Calculated properties

crystal	symmetry	theory	unit cell volume (hexagonal axes, 12 atoms) [Å³]
Zr<sub>2</sub>CN	R3m, No. 160	PBE	192.2